r2SCAN meta-GGA gives ScMn3Pt12 (space group P4/mmm) a Sc-site V<sub>zz</sub> of -0.14 ×10²¹ V/m², a η<sub>Q</sub>(Sc) of 0.00, a magnitude of C<sub>Q</sub>(Sc) of 0.763 MHz and a Sc NQR frequency ν<sub>NQR</sub> (highest line) of 0.163 MHz. HSE06 hybrid DFT predicts that hexagonal Ni<sub>2</sub>Al (space group P-62m) has a N(E) within ~0.2 eV of E<sub>F</sub> of 0.408 states/eV per atom. PBE0 gives Cs2KRhF6 (space group Fm-3m) a calculated minimum direct energy gap of 5.239 eV. Measurements on Si3N4 (phase not stated) find a mean surface energy of 1.8 J/m² (clean powder surface). r2SCAN meta-GGA gives the (10-12) surface of α-Si3N4 (space group P31c) a surface energy σ of 2.9 J m⁻². r2SCAN+rVV10 gives amorphous ZrGeTeO<sub>x</sub> (Zr:Ge:Te = 67:5:28) (remark: a learned potential made the glass; this method failed its lab check; its conductivities tend to be low) a κ<sub>AF</sub>(300 K) of 0.799 W/(m K) and a thermal diffusivity (300 K) of 0.347 mm²/s. r2SCAN meta-GGA predicts that tetragonal NbMo<sub>3</sub>B<sub>5</sub> (space group I4<sub>1</sub>/amd) has a formation energy from the elements of -0.6 eV/atom. r2SCAN meta-GGA predicts that orthorhombic HfTi<sub>5</sub> (space group Immm) has an ε′(633 nm) of 0.58 and a dielectric loss factor ε″ at 633 nm wavelength of 30. r2SCAN meta-GGA predicts that a Mg-for-In substitution (next to 1 As and 3 Sb) in trigonal ordered In<sub>0.5</sub>Al<sub>0.5</sub>As<sub>0.5</sub>Sb<sub>0.5</sub> (space group P3m1) (1 out of 8) (remark: doubtful: the moment doesn't fit the electron count, so bands are partly filled on this k-mesh) has a cell spin magnetic moment of 0.556 Bohr magnetons and a highest spin magnetic moment among all atomic sites of 0.071 Bohr magnetons. r2SCAN meta-GGA predicts that Co6AlGe (space group P4/mmm) has a saturation magnetisation μ_0M_s of 1.18 T and a degree of spin polarisation at the Fermi energy of -34 %. r2SCAN meta-GGA predicts that Hf2V2GeSi (space group P4mm) has an atomic volume of 16 Å3/atom. r2SCAN+rVV10 gives the (10-14) face of rhombohedral In<sub>3</sub>TeSe<sub>3</sub> (space group R-3) (Se termination above In) a vertical relaxation of surface selenium (negative towards the centre of the slab) of -0.17 Å. r2SCAN+rVV10 predicts that cubic CsGeBr3 (space group Pm-3m) has a formation energy from the elements of -1.2 eV/atom. Boltzmann equation in r2SCAN+U predicts that triclinic K<sub>2</sub>Cu<sub>3</sub>Ge<sub>5</sub>O<sub>14</sub> (space group P-1) (remark: without scattering by spins) has a ratio of κ<sub>ph</sub> along the most conductive direction to that along the least conductive (300 K, Boltzmann equation, r²SCAN+U) of 2.46, a κ<sub>lat</sub> along the lowest-conductivity axis (T = 300 K, BTE, r²SCAN+U) of 1.27 W/(m K) and an average κ<sub>lat</sub> (r2SCAN+U, 300 K) of 2.26 W/(m K). PET-MAD-S 1.6 (machine-learned potential) gives orthorhombic KAuSe (space group Cmcm) a formation energy from the elements of -0.9 eV/atom. DFT (PBEsol) gives orthorhombic InVO<sub>4</sub> (space group Cmcm) (+3% equibiaxial strain in (001)) a conduction-band effective mass of 1.99 m₀. r2SCAN shifted to the HSE06 gap gives trigonal SnTaNbO<sub>6</sub> (space group P-31c) a calculated excess of the optical onset over the energy gap of 0.53 eV, a direct absorption onset at α = 10 μm⁻¹ of 3.50 eV, a direct absorption coefficient at 589 nm of 0.00 per μm and a theoretical maximum power conversion efficiency of a 0.5 μm thick solar cell from direct absorption of 4.3 %.